Simulation summary

With TM, we obtain for vacancy-ordered double perovskite Cs2ZrBr6 in Fm-3m a volume of the unit cell of 1245 Å³ and a number of atoms in the cell of 36.
With hybrid DFT (HSE06), we obtain for VRuCu₂ in P4/mmm a cell volume V (4 atoms) of 49.62 Å³ and a volume per atom of 12.40 Å³.
Calculations on Sc₂InN₃ in Pmmn with MACE-MPA-0+D3(BJ) (machine-learned potential) yield a volume of the conventional unit cell of 139.8 Å³ and a number of formula units Z of 2.
With DFT (r2SCAN), we obtain for TiCoSi in P21/m a cell volume of 231.7 Å³, a number of formula units Z of 6 and a volume per atom of 12.87 Å³.
With r²SCAN+rVV10, we obtain for BaSr₂Pt₃ in P6̄2m a unit cell volume (12 atoms) of 335.9 Å³.
Calculations on Rh₂CoAl₄ in R3̄m with MACE-MPA-0 (machine-learned potential) yield a volume of the conventional unit cell (hexagonal axes) of 303.2 Å³ and a number of formula units Z of 3.
With PET-OMat-S (machine-learned potential), we obtain for AuAg2 in P-3m1 a conventional cell volume of 53.48 Å³, a number of formula units Z of 1 and a volume per atom of 17.83 Å³.
Calculations on B2 VRu with DFT (LDA) yield a volume of the conventional unit cell (2 atoms) of 25.64 Å³.